1. Mg₂Si₂As₃P (C2, #5), silicon-on-magnesium antisite, under the most favorable growth conditions for the defect: r2SCAN with HSE06 band edges defect formation energy of the +2 charge state for E_F at the valence band edge -0.41 eV, defect formation energy of the 0 charge state for E_F at the valence band edge 2.08 eV, defect formation energy of the -1 charge state for E_F at the valence band edge 4.21 eV, defect formation energy of the -2 charge state for E_F at the valence band edge 6.51 eV
2. Zn₄AuCu (C2/m, #12): r2SCAN Re(ε) at 633 nm -22, dielectric loss factor ε″ at 633 nm wavelength 20